GGA-PBEsol predicts that Ge3C (R3m) has a conventional cell volume (hexagonal axes) of 209.8 Å³ and a number of formula units Z of 3.
r²SCAN predicts that orthorhombic MgMo$_2$O$_5$ (Cmcm, no. 63) has a conventional cell volume of 396.8 Å³ and a number of formula units Z of 4.
HSEsol gives trigonal Bi$_2$MgCd$_2$I$_3$Br$_9$ (P31m, no. 157) a conventional cell volume (17 atoms) of 574.1 Å³ and a volume per atom of 33.77 Å³.
HSE gives orthorhombic Ba$_2$Ni$_3$Ga (Pmm2, no. 25) a conventional cell volume (6 atoms) of 140.7 Å³.
HSE predicts that tetragonal CuMg$_{26}$O$_{27}$ (I4/mmm, no. 139) has a conventional cell volume of 1002 Å³ and a number of atoms in the cell of 108.
HSE gives tetragonal CoPdSi$_2$ (P4mm, no. 99) a conventional cell volume of 49.70 Å³ and a number of atoms in the cell of 4.
r²SCAN predicts that Cs2InI5 (P4/mmm) has a conventional cell volume (8 atoms) of 415.3 Å³.
GGA-PBEsol gives monoclinic AlTa$_2$W$_5$ (Pm, no. 6) a conventional cell volume of 128.2 Å³, a number of atoms in the cell of 8 and a volume per atom of 16.02 Å³.
r²SCAN predicts that orthorhombic LiLa$_2$HO$_3$ (Immm, no. 71) has a conventional cell volume of 173.7 Å³, a number of formula units Z of 2 and a volume per atom of 12.41 Å³.
GGA-PBEsol predicts that cubic NiSnP (F$\bar{4}$3m, no. 216) has a conventional cell volume (12 atoms) of 203.1 Å³.
PET-MAD-S 1.6+D3(BJ) (machine-learned potential) gives monoclinic YSc$_2$Al$_2$N$_5$ (C2/m, no. 12) a conventional cell volume (Z = 2) of 214.2 Å³ and a volume per atom of 10.71 Å³.
MACE-MPA-0 (machine-learned potential) gives Co3NiSi8 (Pm-3m) a conventional cell volume (12 atoms) of 156.5 Å³ and a volume per atom of 13.04 Å³.
GGA-PBE gives monoclinic SnSi$_3$O$_8$ (P2/m, no. 10) a conventional cell volume of 109.1 Å³ and a number of formula units Z of 1.
r²SCAN predicts that tetragonal NaBOB (P4/nbm, no. 125) has a conventional cell volume of 320.6 Å³ and a number of formula units Z of 2.
r²SCAN gives monoclinic ScGaSb$_2$S$_6$ (Pm, no. 6) (remark: doubtful: it relaxed to a cell whose proportions differ from the given one's by over 8%) a conventional cell volume (10 atoms) of 261.0 Å³.
GGA-PBE predicts that GeO2 (C2/c) has a conventional cell volume (24 atoms) of 398.7 Å³ and a volume per atom of 16.61 Å³.
r²SCAN gives cubic stannous oxide (P2$_1$3, no. 198) a conventional cell volume of 145.4 Å³ and a number of formula units Z of 4.
GGA-PBEsol gives orthorhombic TlRbAu$_2$O$_4$ (Amm2, no. 38) a conventional cell volume (16 atoms) of 326.6 Å³.
r²SCAN+U predicts that BaCu2O4 (I41/a) has a conventional cell volume (Z = 4) of 372.7 Å³ and a volume per atom of 13.31 Å³.
BEEF-vdW predicts that orthorhombic lithium tetrahydroborate (Pnma, no. 62) has a conventional cell volume (Z = 4) of 213.4 Å³ and a volume per atom of 8.890 Å³.
r²SCAN predicts that Zr3Ru2 (P4/mmm) has a conventional cell volume of 184.2 Å³ and a number of formula units Z of 2.
mBEEF gives A15 Mo3Al (Pm-3n) a conventional cell volume (8 atoms) of 118.9 Å³.
GGA-PBE gives Ni6Co6ErB6 (R-3m, No. 166) a conventional cell volume (hexagonal axes) of 563.2 Å³ and a number of atoms in the cell of 57.
r²SCAN predicts that monoclinic Be$_2$Ge$_2$AsP$_3$ (Pc, no. 7) has a conventional cell volume of 288.3 Å³ and a number of formula units Z of 2.
r²SCAN+U predicts that Ca3MnSbF5 (P4/nmm) has a conventional cell volume of 323.8 Å³ and a number of atoms in the cell of 20.
PET-OMat-S (machine-learned potential) gives orthorhombic Fe$_2$PtNi$_9$ (Cmmm, no. 65) a conventional cell volume (24 atoms) of 273.4 Å³.
GGA-PBEsol gives orthorhombic HfVO$_4$ (Pmn2$_1$, no. 31) a conventional cell volume (Z = 2) of 147.7 Å³.
r²SCAN gives orthorhombic Y$_2$HfN$_3$ (Immm, no. 71) a conventional cell volume (12 atoms) of 160.9 Å³ and a volume per atom of 13.41 Å³.
r²SCAN+U predicts that monoclinic Sr$_4$Fe$_3$MoO$_{12}$ (C2/m, no. 12) has a conventional cell volume (40 atoms) of 494.0 Å³ and a volume per atom of 12.35 Å³.
GFN1-xTB (tight binding) predicts that orthorhombic Ga$_4$AlAsP$_4$ (Imm2, no. 44) has a conventional cell volume (20 atoms) of 449.9 Å³.
PET-MAD-S 1.6 (machine-learned potential) predicts that orthorhombic SnSiGe$_2$ (I2$_1$2$_1$2$_1$, no. 24) has a conventional cell volume (16 atoms) of 399.6 Å³.
r²SCAN gives Ta4Fe5Ge (P4/mmm) a conventional cell volume (Z = 1) of 141.7 Å³.